When tin monosulfide (SnS) (P2$_1$/m) is calculated with HSE06, the calculated smallest direct gap is 1.16 eV. In the lab, SnS (α, orthorhombic) shows a smallest direct gap of 1.3 eV.
When Li$_3$CuO$_2$ (Cmme) is calculated with r2SCANh, the calculated smallest direct gap is 2.75 eV, the density is 3.57 g cm⁻³ and the decomposition energy (negative if stable) is 56 meV/atom.